Calculated properties

HSE06 hybrid DFT predicts that ordered PbSe0.25S0.5Te0.25 (space group C2/m) has a volume of the conventional unit cell (16 atoms) of 466.0 Å³.
DFT (PBEsol) gives intermetallic Cr2MoIr6Zn3 (space group Cmmm) a cell volume of 323.3 Å³ and a number of atoms in the cell of 24.
PBE+U predicts that intermetallic Gd4IrGa12 (space group Im-3m) has a unit cell volume of 655.5 Å³ and a number of atoms in the cell of 34.
r2SCAN meta-GGA predicts that LiBaInBi2 (space group I-4m2) has a unit cell volume of 320.9 Å³ and a number of atoms in the cell of 10.